We ran r2SCAN on BaSr4Ca3 [P4/mmm] and found that its Bader partial charge averaged over Ba sites is 0.37 e, its Bader partial charge averaged over Sr sites is 0.72 e and its Bader partial charge averaged over Ca sites is -1.09 e.
When Fr2TlInF6 [Fm-3m] is calculated with r2SCAN, the Bader partial charge averaged over Fr sites is 0.93 e, the Bader partial charge averaged over Tl sites is 0.88 e, the Bader partial charge averaged over In sites is 2.16 e and the Bader partial charge averaged over F sites is -0.82 e.
When BiAlAsO$_{6}$ [No. 163] is calculated with r2SCAN, the Bader partial charge averaged over Bi sites is 2.31 e, the Bader partial charge averaged over Al sites is 2.59 e, the Bader partial charge averaged over As sites is 2.90 e and the Bader partial charge averaged over O sites is -1.30 e.
We ran r2SCAN on CaYCu$_{3}$ [No. 63] and found that its Bader partial charge averaged over Ca sites is 1.27 e, its Bader partial charge averaged over Y sites is 1.71 e and its Bader partial charge averaged over Cu sites is -0.99 e.
When VMo2S4 [C2/c] is calculated with r2SCAN, the Bader partial charge averaged over V sites is 1.33 e, the Bader partial charge averaged over Mo sites is 1.22 e and the Bader partial charge averaged over S sites is -0.94 e.
We ran r2SCAN on Ba$_{2}$Sr$_{6}$RhAu [No. 225] and found that its Bader partial charge averaged over Sr sites is 0.89 e, its Bader partial charge averaged over Rh sites is -3.03 e and its Bader partial charge averaged over Au sites is -2.27 e.
When LuBa3Sb3 [C2/c, #15] is calculated with r²SCAN+rVV10, the Bader partial charge averaged over Ba sites is 1.26 e, the Bader partial charge averaged over Lu sites is 1.61 e and the Bader partial charge averaged over Sb sites is -1.80 e.
We ran r²SCAN+rVV10 on TlBiBr$_{4}$ [No. 15] and found that its Bader partial charge averaged over Tl sites is 0.71 e, its Bader partial charge averaged over Bi sites is 1.51 e and its Bader partial charge averaged over Br sites is -0.55 e.
When Ca3Rh2P2 [Pbcm] is calculated with r2SCAN, the Bader partial charge averaged over Ca sites is 1.35 e, the Bader partial charge averaged over Rh sites is -0.86 e and the Bader partial charge averaged over P sites is -1.16 e.
We ran r2SCAN on LaGdIn$_{6}$ [No. 123] and found that its Bader partial charge averaged over La sites is 1.21 e, its Bader partial charge averaged over Gd sites is 1.29 e and its Bader partial charge averaged over In sites is -0.42 e.
We ran r2SCAN on GaNb$_{3}$O$_{9}$ [No. 26] and found that its Bader partial charge averaged over Ga sites is 1.98 e, its Bader partial charge averaged over Nb sites is 2.87 e and its Bader partial charge averaged over O sites is -1.18 e.
We ran r2SCAN on Sc$_{3}$MnZn$_{2}$ [No. 123] and found that its Bader partial charge averaged over Sc sites is 1.39 e, its Bader partial charge averaged over Mn sites is -1.31 e and its Bader partial charge averaged over Zn sites is -1.43 e.
When Sr$_{2}$InS$_{4}$ [No. 2] is calculated with r²SCAN+rVV10, the Bader partial charge averaged over Sr sites is 1.55 e, the Bader partial charge averaged over In sites is 1.30 e and the Bader partial charge averaged over S sites is -1.10 e.
When Sr$_{7}$CaMnTi$_{7}$O$_{24}$ [No. 160] is calculated with r²SCAN+U, the Bader partial charge averaged over Sr sites is 1.63 e, the Bader partial charge averaged over Ca sites is 1.65 e, the Bader partial charge averaged over Mn sites is 2.03 e, the Bader partial charge averaged over Ti sites is 2.38 e and the Bader partial charge averaged over O sites is -1.32 e.
When ScMg$_{2}$In [No. 38] is calculated with r2SCAN, the Bader partial charge averaged over In sites is -2.33 e.
When ThRhP [No. 194] is calculated with r2SCAN, the Bader partial charge averaged over Th sites is 1.92 e, the Bader partial charge averaged over Rh sites is -0.86 e and the Bader partial charge averaged over P sites is -1.06 e.